Calculated properties

At the r2SCAN level, monoclinic NaLiHfO₃ in C2/c, #15 shows a formation energy of -2.90 eV per atom.
According to r2SCAN, monoclinic Ba₂Cu(AsO₄)₂ in C2/m, #12 has a formation energy of -2.05 eV per atom.
According to r2SCAN, CeBN in Cmcm (no spin) has a formation energy of -1.35 eV per atom.
At the r2SCAN level, Pb2MgUO6 in P21/c shows a formation energy of -2.42 eV per atom.